C16H28Cl2Pt [No. 2] | r2SCAN | non-SOC r2SCAN band gap: 2.89 eV
InO(OH) [Pmn21] | r2SCAN | average volume of indium atoms by Bader partitioning: 11.8 Å³ | average volume of oxygen atoms by Bader partitioning: 13.5 Å³ | average volume of hydrogen atoms by Bader partitioning: 1.3 Å³
CoFeCm2O6 [P21/c] | r²SCAN+U | V/N: 11 Å^3/atom
MgO, substitutional Li on the Mg site complexed with substitutional N on the O site | HSE06 | binding energy for Fermi energy at mid-gap (positive means attraction): -0.67 eV | binding energy for Fermi energy at the conduction band edge (positive means attraction): -0.78 eV | binding energy for neutral defects (positive means attraction): 1.48 eV
SrPd5Ag7 [Imm2] | r2SCAN | volume-specific absorption cross-section σ_abs/V of a small sphere in H₂O (400–700 nm): 24 μm²/μm³ | volume-specific absorption cross-section σ_abs/V of a small sphere in H₂O (700–1350 nm): 5.9 μm²/μm³
antifluorite Li2Te [Fm-3m], holes | r²SCAN + spin-orbit coupling | thermopower at 300 K for a doping level of 1e+18 cm⁻³: 520 μV K⁻¹ | thermopower at 300 K for a doping level of 1e+19 cm⁻³: 324 μV K⁻¹ | thermopower at 300 K for a doping level of 1e+20 cm⁻³: 146 μV K⁻¹ | thermopower at 300 K for a doping level of 1e+21 cm⁻³: 45 μV K⁻¹
C8H8Br2CoN4 [No. 98] | r²SCAN+rVV10 | electric field gradient (EFG) V_zz at cobalt nuclei: -12.4 ×10²¹ V/m² | EFG asymmetry parameter η at the Co site: 0.50 | magnitude of C_Q(Co): 126 MHz | position of the highest-frequency peak in the cobalt NQR spectrum: 26.4 MHz | electric field gradient (EFG) V_zz at nitrogen nuclei: -6.84 ×10²¹ V/m² | EFG asymmetry parameter η at the N site: 0.21
Sm3Co2Ge3 [Cmcm] | PBEsol+DMFT at 600 K with a fixed double counting, paramagnetic (remark: 4f levels left out; 4f moments left out) | energy gap from paramagnetic DMFT: 0.0 eV | DMFT quasiparticle mass enhancement m*/m_b: 1.41 | DMFT-calculated electronic heat capacity coefficient per f.u.: 26.5 mJ/(mol K²) | instantaneous local moment (DFT+DMFT): 1.495 μ_B | local magnetic moment at long times in dynamical mean-field theory: 0.38 μ_B
Hf5Si4 [No. 92], at T = 600 K | r2SCAN (remark: metallic, and in good metals electrons carry most of the heat; the lattice part leaves out scattering by electrons, so may be too high) | κ_L: 4.3 W/(m K) | κ_L (isotopically pure): 4.3 W/(m K) | phonon thermal conductivity for a grain size of 100 nm: 2.6 W/(m K) | lattice thermal diffusivity α_L: 1.9 mm²/s | heat capacity at constant volume (C_v): 2.28 MJ/(m³ K) | heat-capacity-weighted anharmonic phonon linewidth as a percentage of frequency: 1.5
Cl5FeSc4 [No. 134] | r2SCAN | 3d-projected electron count per Fe site in the occupied bands: 6.9 | VBM-referenced center of mass of the occupied Fe 3d partial DOS: -1.28 eV | 3d-projected electron count per Sc site in the occupied bands: 1.8 | VBM-referenced center of mass of the occupied Sc 3d partial DOS: -2.05 eV | 3p-projected electron count per Cl site in the occupied bands: 5.5 | VBM-referenced center of mass of the occupied Cl 3p partial DOS: -5.81 eV
O8Se2TbV [No. 11] | HSE06 (remark: 4f levels left out) | calculated band-gap energy: 2.8 eV
Al5MnNi2 [No. 139] | r2SCAN | Mn 3d partial density of states at the Fermi level per eV per Mn atom: 0.34 | Ni 3d partial density of states at the Fermi level per eV per Ni atom: 0.26 | Al 3p partial density of states at the Fermi level per eV per Al atom: 0.15
C8H16Br4S4Sn [No. 63] | r²SCAN+rVV10 | E_form: -0.2 eV per atom
wollastonite (CaO3Si) [No. 2], substitutional Li on the Ca site, atomic position 2i: 0.03, 0.25, 0.01 | DD-RSH-CAM (remark: further charges may be stable) | (0/-1) thermodynamic transition level above the valence band edge: 2.83 eV | (0/-1) thermodynamic transition level below the conduction band edge: 6.22 eV
AcBr2I [No. 63] | WC | calculated band-gap energy: 2.7 eV
AgAl2Ir2NiTi2 [No. 115] | r2SCAN | V/N: 14 Å^3/atom